Within r2SCAN shifted to the HSE06 gap, NaLi2US4 (space group I-4m2) is found to have a refractive index at long wavelengths of 2.43, an electronic permittivity of 5.89, a refractive index at 589 nm of 2.67, a birefringence at long wavelengths of 0.130, a birefringence at 589 nm of 0.111 and an onset of direct absorption at 1 per μm of 2.53 eV.